We ran r2SCAN on Ga2ZnGeP4 (I-4) and found that its strain at the best match to Si(001) that keeps its symmetry is 0.2 %, its smallest cell that fits Si(001) within 2% is 30 Å², its strain at the best simple match to Si(001) that keeps its symmetry is 0.2 % and its strain at the best simple match to Si(001) is 0.2 %.